We ran PBE linear response, mean field on Fe$_4$Co$_4$C [I4/mmm] (transition: Curie) and found that its mean-field Curie temperature from linear-response theory is 1747 K.
When CdNi2O4 [I41/a] (transition: Curie) is calculated with PBE+U linear response, mean field, the mean-field Curie temperature from linear-response theory is 97 K.